Calculated properties

r2SCAN+rVV10 run on TlLuTe₂ (R3̄m) finished: unit cell volume (hexagonal axes) = 395.5 Å³, number of formula units Z = 3